First-principles data

GaY₃N₄ [C2/m, monoclinic] was studied in r²SCAN, where its volume equals 13.5 Å³/atom. Within r2SCAN+rVV10, CsGdNb6Cl18 [R3] is found to have a net moment of 0.27 μB/atom. VRh7 [Fm-3m] was studied in PET-MAD-S 1.6 (machine-learned potential), where its energy of formation equals -0.21 eV/atom. Within r²SCAN, BaCuSi2P3 [P21/m] is found to have a nearest neighbours (Si–P) of 2.25 Å, a nearest neighbours (Cu–P) of 2.31 Å and a nearest neighbours (Ba–P) of 3.25 Å. Zn2VO4 [C2/m] was studied in r2SCAN+U, where its elastic constant (C46) equals -12.9 GPa. HgZnSe2 [Pmn21] was studied in TASK, where its mean electron mass equals 0.10 m_e. Within r2SCAN+rVV10, 1L-PtSe₂ in contact with Sb(011̄2) is found to have a unrelaxed work of separation of 0.402 J/m², a spacing of 3.12 Å, a work function of the contact of 4.28 eV and a change of vacuum level on adding the sheet of 0.457 eV. Within r²SCAN, LaRu [Pnma, orthorhombic] is found to have a resistivity times mean free path along worst axis of 58.4 ×10⁻¹⁶ Ω m².